First-principles data

Eu1 Ge2 La2 S8 (space group Cc, No. 9), 151Eu Mössbauer resonance by r2SCAN+rVV10 → Eu isomer shift δ (vs. EuF₃) -12.8 mm/s, Eu quadrupole coupling constant -13.87 mm/s, main component Vzz of the EFG tensor at Eu -11.0 ×10²¹ V/m², (Vxx − Vyy)/Vzz at the Eu site 0.47
Cu2 Mg1 Zr1 (space group P6₃/mmc, No. 194) by r2SCAN meta-GGA → stiffness matrix element C11 178 GPa, stiffness matrix element C12 64.8 GPa, stiffness matrix element C13 65.8 GPa, stiffness matrix element C33 222 GPa, stiffness matrix element C44 48.0 GPa
FePdNi4 (space group C2/m), (110) surface, 6.4 Å film by DFT-LDA → electron work function 4.72 eV
Al8 B14 Cd1 (space group P6̄m2, No. 187) by r2SCAN meta-GGA → E_f -0.01 eV atom⁻¹
Ca2PbSnO6 (space group P21/c) by SevenNet-0+D3(BJ) (machine-learned potential) (remark: without LO-TO splitting) → ω_max(Γ) 626 cm⁻¹
S5 Te1 Zn6 (space group Cm, No. 8), uniaxially strained by +2% along [010], zero transverse strain by DFT (PBEsol) → computed electronic band gap 0.86 eV
B3 Be3 F4 Li1 O9 Sr3 (space group R3m, No. 160) by r2SCAN meta-GGA → main component Vzz of the EFG tensor at B 2.74 ×10²¹ V/m², (Vxx − Vyy)/Vzz at the B site 0.02, B NQCC (absolute value) 2.69 MHz, B NQR frequency ν_NQR (highest line) 1.35 MHz
Mg1 Mn8 O24 V3 W4 (space group R3, No. 146) by r2SCAN+U → shear modulus 74 GPa, E 196 GPa